Pt4Sr2Si2As (space group I-4m2)
functional: DFT-r2SCAN
imaginary part of the interband dielectric function at 0.5 eV: 42
imaginary part of the interband dielectric function at 0.75 eV: 41
imaginary part of the interband dielectric function at 1 eV: 34
imaginary part of the interband dielectric function at 1.25 eV: 27
imaginary part of the interband dielectric function at 1.5 eV: 20
imaginary part of the interband dielectric function at 2 eV: 15

Mg-Pt-Ag compound MgPt5Ag2 (space group C2/m), neutral magnesium monovacancy, relative to the pure elements, supercell of 32 atoms
functional: DFT-HSE06
remark: doubtful: it includes the strain energy of another functional's geometry
formation energy E_f: 3.4 eV

pyrite-type GeN2, tungsten substituting for germanium, sublattice concentration 1/8
functional: DFT-r2SCAN
remark: doubtful
maximum atom-resolved spin moment: 1.089 μ_B

Au(001) on MgTiO3(10−14) (ilmenite structure)
functional: r2SCAN+rVV10
interlayer distance at the interface: 1.79 Å

CuSe2O5 (copper(II) diselenite) (space group C2/c)
functional: r2SCAN+rVV10
Δa/a0 in percent at a ΔV/V0 of 1%: 0.28
per cent change in b-axis length for a unit-cell volume change of 1 per cent: 0.34
relative change in cell parameter c (%) for a relative volume change of 1%: 0.26

ordered Zr2Al0.5Ga0.5 (space group I422)
functional: PET-OMAD-S (machine-learned potential)
heat of formation: -0.4 eV/atom

HgUI4 (space group C2/c)
functional: r2SCAN+rVV10
convex hull distance ΔE_hull: 117 meV atom⁻¹
energy of cohesion: 2.91 eV/atom
mass density: 6.22 g/cm3
heat of formation with spin-orbit effects included: -0.796 eV/atom

ordered Ga0.75Al0.25Sb (space group P-43m)
functional: DFT-r2SCAN
remark: signs depend on the cell's orientation
second harmonic generation (SHG) coefficient d14: 231 pm/V